1. KP5 [No. 26]: r2SCAN+rVV10 cell volume V (24 atoms) 574.6 Å³
2. TiIrGe [No. 189]: TM unit cell volume 135.9 Å³, number of formula units Z 3
3. Nb2AsP [No. 44]: PET-OMat-S (machine-learned potential) conventional cell volume 136.1 Å³, number of atoms in the cell 8
4. InAl2AsSb2 [No. 44]: PET-OMat-S (machine-learned potential) cell volume (Z = 2) 357.5 Å³, volume per atom 29.80 Å³
5. Mn2FeNi [No. 119]: DFT (PBEsol) (remark: doubtful) cell volume V (8 atoms) 85.70 Å³
6. Sc3Pd2GaSn3 [No. 174]: TM conventional cell volume 177.0 Å³, number of formula units Z 1
7. HfTiO4 [No. 7]: SevenNet-0+D3(BJ) (machine-learned potential) unit cell volume 129.9 Å³, number of atoms in the cell 12
8. NaIrSeS [Cm]: SCAN+rVV10 conventional cell volume (8 atoms) 148.4 Å³
9. LiPd2F5 [I41/amd]: DFT (r2SCAN) volume of the conventional unit cell (32 atoms) 479.7 Å³
10. Fe6Co2PdNi [No. 99]: MACE-MPA-0 (machine-learned potential) unit-cell volume (Z = 1) 122.2 Å³, volume per atom 12.22 Å³
11. orthorhombic I [Cmce]: optB86b-vdW conventional cell volume (8 atoms) 320.2 Å³
12. Li2Ni31O32 [No. 166]: r2SCAN+U cell volume V (hexagonal axes) 1773 Å³, number of atoms in the cell 195